At the DD-RSH-CAM level, a Nd monovacancy in neodymium gallium borate (NdGa₃(BO₃)₄) [R32] (remark: further charges may be stable; 4f levels left out) shows a transition level above valence band (+1/-3) of 2.97 eV and a transition level below conduction band (+1/-3) of 5.56 eV.
At the DD-RSH-CAM level, Sn at the Ga position in gallium phosphide (GaP) (remark: further charges may be stable) shows a transition level above valence band (+1/0) of 2.28 eV and a transition level below conduction band (+1/0) of 0.04 eV. In the lab, GaP (F-43m) shows a defect level below the conduction band of 0.072 eV (for Sn, donor). In the lab, GaP (zincblende, F-43m) shows a defect level below the conduction band of 0.072 eV (for Sn, donor, Ga site).
At the DFT-HSE06 level, interstitial H in Cs₂UO₂(P₂O₇) [Pmmn] shows a transition level above valence band (+1/0) of 3.19 eV and a transition level below conduction band (+1/0) of 1.17 eV.
According to r²SCAN with HSE06 band edges, Gd at the Si position in zinc-blende Ge₀.₅Si₀.₅ (remark: 4f levels left out) has a transition level above valence band (0/-1) of 0.58 eV and a transition level below conduction band (0/-1) of 0.52 eV.
According to PBE0, a complex of Sr at the Hf position and Ta at the Hf position in o-hafnium oxide [Pca2₁] (remark: the host may rearrange around Sr_Hf–Ta_Hf(+1)) has a transition level above valence band (+1/-1) of 1.44 eV.
At the r²SCAN+rVV10 with HSE06 band edges level, F at the Se position in ordered BaSe₀.₂₅S₀.₇₅ [Cmmm] (remark: further charges may be stable) shows a transition level above valence band (+1/0) of 2.96 eV and a transition level below conduction band (+1/0) of 0.04 eV.
At the DFT-HSE06 level, Mg at the Tb position in terbium tantalate (TbTaO₄) [C2/c] (remark: further charges may be stable; 4f levels left out) shows a transition level above valence band (+3/-1) of 0.99 eV and a transition level below conduction band (+3/-1) of 4.72 eV.
At the r²SCAN with HSE06 band edges level, Sn at the Bi position in Sr₂Bi₂O₂S₃ [C2/m] shows a transition level above valence band (+1/-1) of 0.81 eV and a transition level below conduction band (+1/-1) of 1.27 eV.
According to r²SCAN with HSE06 band edges, interstitial H in Cu₂InAlSe₄ [I-42m] has a transition level above valence band (+1/-1) of 0.87 eV and a transition level below conduction band (+1/-1) of 0.31 eV.
At the r²SCAN with HSE06 band edges level, O at the As position in Cd₂Si₂AsP₃ [C2] (remark: further charges may be stable) shows a transition level above valence band (+1/-1) of 1.56 eV and a transition level below conduction band (+1/-1) of 0.35 eV.
At the DFT-HSE06 level, a complex of C at the Si position and O at the N position in β-silicon nitride shows a transition level above valence band (+1/0) of 3.25 eV, a transition level below conduction band (+1/0) of 2.52 eV, a transition level above valence band (0/-1) of 3.86 eV, a transition level below conduction band (0/-1) of 1.92 eV, a transition level above valence band (-1/-2) of 4.64 eV and a transition level below conduction band (-1/-2) of 1.13 eV.
According to DFT-HSE06, N on O's site in amorphous WO3 (mean over sites) (remark: this method failed its lab check; a learned potential made the glass) has a transition level above valence band (+1/0) of 2.95 eV, a transition level below conduction band (+1/0) of 0.82 eV, a transition level above valence band (0/-1) of 1.91 eV, a transition level below conduction band (0/-1) of 1.85 eV, a transition level above valence band (+1/-1) of 2.43 eV and a transition level below conduction band (+1/-1) of 1.34 eV.
At the r²SCAN with HSE06 band edges level, Co on Zn's site in ZnTa2O6 [P42/mnm] (remark: further charges may be stable) shows a transition level above valence band (+3/+2) of 0.69 eV, a transition level below conduction band (+3/+2) of 3.78 eV, a transition level above valence band (+2/+1) of 1.04 eV, a transition level below conduction band (+2/+1) of 3.43 eV, a transition level above valence band (+1/0) of 1.56 eV and a transition level below conduction band (+1/0) of 2.91 eV.
According to DFT-HSE06, Au at the Si position in a-Si₄₀N₄₀O₂₀ (site-averaged) (remark: this method failed its lab check in oxides; a learned potential made the glass; the carrier often lies away from the defect) has a transition level above valence band (0/-1) of 1.27 eV and a transition level below conduction band (0/-1) of 3.41 eV.
According to r²SCAN with HSE06 band edges, a Ga monovacancy in monoclinic gallium(III) sulfide [Cc] (Wyckoff position 4a (0.16, 0.4, 0.49)) (remark: further charges may be stable) has a transition level above valence band (+2/+1) of 0.29 eV, a transition level below conduction band (+2/+1) of 2.66 eV, a transition level above valence band (+1/-1) of 0.70 eV, a transition level below conduction band (+1/-1) of 2.24 eV, a transition level above valence band (-1/-3) of 1.43 eV and a transition level below conduction band (-1/-3) of 1.52 eV.
At the PBE0 level, a complex of Mg at the Zn position and a Zn antisite on the Ga site in IGZO (InGaZnO₄) [P2/m] (ordered alloy) shows a transition level above valence band (0/-1) of 1.00 eV.
At the DFT-HSE06 level, F at the O position in aluminum vanadate (AlVO₄) [C2/m] (4i site at (0.14, 0, 0.01)) (remark: further charges may be stable) shows a transition level above valence band (+1/0) of 2.11 eV and a transition level below conduction band (+1/0) of 1.76 eV.
According to DFT-HSE06, Li at the Mg position in inverse spinel magnesium gallate [Imma] (remark: further charges may be stable) has a transition level above valence band (0/-1) of 0.96 eV and a transition level below conduction band (0/-1) of 3.59 eV.
At the DFT-HSE06 level, a complex of Ca at the Al position and N at the O position in alpha-alumina [R-3c] (remark: Ca_Al–N_O(+5) may not be converged; Ca_Al–N_O(+4) can rearrange into a lower defect; Ca_Al–N_O(+4) may not be converged; the host may rearrange around Ca_Al–N_O(+4)) shows a transition level above valence band (+5/+4) of 0.07 eV and a transition level below conduction band (+5/+4) of 8.03 eV.
According to r²SCAN with HSE06 band edges, Li at the Sr position in Sr₃B₂S₆ [C2/c] (site multiplicity 4, Wyckoff letter e, coordinates 0 0.02 0.25) has a transition level above valence band (0/-1) of 0.83 eV and a transition level below conduction band (0/-1) of 2.47 eV.
At the DFT-HSE06 level, a Ba self-interstitial in BaB₂Se₄ [Cc] (remark: further charges may be stable) shows a transition level above valence band (+2/+1) of 2.10 eV and a transition level below conduction band (+2/+1) of 0.83 eV.
According to r²SCAN with HSE06 band edges, a Ba monovacancy in double perovskite Ba₂MgMoO₆ (remark: further charges may be stable) has a transition level above valence band (+2/-1) of 0.95 eV, a transition level below conduction band (+2/-1) of 2.50 eV, a transition level above valence band (-1/-2) of 1.01 eV and a transition level below conduction band (-1/-2) of 2.44 eV.
According to DFT-HSE06, a Se self-interstitial in ordered CdTe₀.₂₅Se₀.₇₅ [Pmm2] (remark: further charges may be stable) has a transition level above valence band (+2/0) of 0.37 eV and a transition level below conduction band (+2/0) of 0.92 eV.
At the DFT-r2SCAN level, a complex of a substitutional Mg dopant and a C self-interstitial in diamond (carbon) (remark: Mg_C–C_i(+1) has rearranged away from the named sites) shows a transition level above valence band (+1/-1) of 2.50 eV.
According to r²SCAN+rVV10 with HSE06 band edges, interstitial H in Ba₄TiSb₄ [P4₂/nmc] has a transition level above valence band (+1/0) of 0.69 eV, a transition level below conduction band (+1/0) of 0.40 eV, a transition level above valence band (0/-1) of 0.74 eV and a transition level below conduction band (0/-1) of 0.34 eV.
At the r²SCAN+rVV10 with HSE06 band edges level, a S antisite on the As site in anorpiment (arsenic trisulfide) (2i site at (0.19, 0.83, 0.16)) shows a transition level above valence band (0/-1) of 1.18 eV and a transition level below conduction band (0/-1) of 1.46 eV.
According to PBE0, a complex of Al at the Zr position and La at the Zr position in monoclinic zirconia (remark: the host may rearrange around Al_Zr–La_Zr(0)) has a transition level above valence band (0/-2) of 2.04 eV.
At the r²SCAN+rVV10 with HSE06 band edges level, interstitial H in La₂MgZnTe₅ [Cmc2₁] shows a transition level above valence band (+1/-1) of 0.66 eV and a transition level below conduction band (+1/-1) of 0.71 eV.
At the DFT-HSE06 level, an Y self-interstitial in rock-salt yttrium nitride [Fm-3m] (remark: further charges may be stable) shows a transition level above valence band (+3/+2) of 1.10 eV, a transition level below conduction band (+3/+2) of 0.00 eV, a transition level above valence band (+2/+1) of 1.10 eV, a transition level below conduction band (+2/+1) of 0.00 eV, a transition level above valence band (+1/0) of 1.10 eV and a transition level below conduction band (+1/0) of 0.00 eV.
According to r²SCAN with HSE06 band edges, Li at the Mg position in ilmenite magnesium titanate has a transition level above valence band (0/-1) of 0.98 eV and a transition level below conduction band (0/-1) of 4.33 eV.
At the r²SCAN with HSE06 band edges level, Be at the B position in K₃B₆O₁₀Br [R3m] (site 9b, x/a = 0.25, y/b = 0.75, z/c = 0.34) (remark: further charges may be stable) shows a transition level above valence band (0/-1) of 1.99 eV and a transition level below conduction band (0/-1) of 4.67 eV.
At the DFT-HSE06 level, a F monovacancy in Na₂UF₈ [I4/mmm] shows a transition level above valence band (+1/0) of 2.86 eV and a transition level below conduction band (+1/0) of 1.81 eV.